Calculated properties

Task: estimate the r2SCAN+U result for Cr3NbO8 (P2).
Answer: ΔEf -2.37 eV atom⁻¹

Task: estimate the GLLB-SC result for Ruddlesden-Popper Sr2ZrO4 (uniaxially strained by -0.8% along [001]) (remark: doubtful).
Answer: direction-averaged hole mass mh (harmonic mean) 1.634 m_e

Q: What does r2SCAN meta-GGA give for KInF4 (I-4m2) (in the KGaF4 lattice)?
A: The orientationally averaged electronic relative permittivity εr,∞ is 2.068.

Task: estimate the isotropic Eliashberg theory in PBEsol result for Rh3InSnSe2 (R-3m).
Answer: Tc (isotropic Migdal–Eliashberg) 0.0 K

When Si (Fd-3m) at ambient pressure is measured, the refractive index is 3.42 (infrared). When Si (cubic, Fd-3m) at ambient pressure is measured, the electronic permittivity is 11.7.
Q: What does DFT-LDA give for diamond cubic Si (Fd-3m) (6 GPa)?
A: The orientationally averaged electronic relative permittivity εr,∞ is 13.17, the long-wavelength refractive index n∞ averaged over polarisation directions is 3.630 and the Δn (ne − no) is 0.000.

Q: What does r2SCAN meta-GGA give for Rb2FeO2 (I4/mmm)?
A: The ρ_calc is 3.79 g/cm³, the E_compound − E_competing phases is 180 meV per atom, the E_coh per atom is 3.65 eV atom⁻¹ and the Fermi-level density of states is 0.27 per eV per atom.

Q: What does PET-MAD-S 1.6 (machine-learned potential) give for Na3OCl (Pm-3m) (+1% equibiaxial strain in (001))?
A: The strain energy Es is 0.917 meV per atom and the half-trace of the in-plane stress tensor (compression negative) is 0.818 GPa.

Q: What does r2SCAN meta-GGA give for TaO2F (P3_121)?
A: The ΔEf is -3.28 eV atom⁻¹.

Q: What does rev-vdW-DF2 give for a 2D sheet of ordered GeSe0.5Te0.5 (P2_1/m) (1L)?
A: The cleavage energy is 0.42 J/m2.

Q: What does r2SCAN+rVV10 give for (H3O)I·H2O (Pmc21)?
A: The V/N is 12.5 Å3/atom.

Task: estimate the DFT (PBE) result for the neutral B interstitial (B_i) in TiMo2Si6 (C222) (36-atom supercell, referenced to the pure elements).
Answer: defect formation enthalpy ΔHf 1.63 eV

Q: What does r2SCAN meta-GGA give for Zr4Ir4Sb4O (Cmm2) (spin-paired calculation)?
A: The ΔEf is -1.08 eV atom⁻¹.

Task: estimate the PBEsol+D3(BJ) result for half-Heusler LiAlSi (-1% equibiaxial strain in (110)).
Answer: lowest zone-center optical phonon frequency (negative if imaginary) 365.6 cm^-1

Task: estimate the DFT (PBE) result for NdMn2SiC (Cmcm).
Answer: ρ_calc 6.73 g/cm³, E_compound − E_competing phases -45 meV per atom and Fermi-level density of states 0.57 per eV per atom

Q: What does PET-OMat-S (machine-learned potential) give for ordered Sc0.5In0.5N (I-42d)?
A: The ΔEf is -0.81 eV atom⁻¹.

Q: What does r2SCAN meta-GGA give for LaCrThN4 (I4mm)?
A: The ρ_calc is 8.69 g/cm³, the E_compound − E_competing phases is 142 meV per atom, the E_coh per atom is 5.95 eV atom⁻¹ and the Fermi-level density of states is 0.23 per eV per atom.